Formula, Space group, Method, Width of hyperbolic range [eV], Mean interband ε2 from 800 to 2500 nm
SrY(BO3)2, R-3, r2SCAN, 0.03, 2.1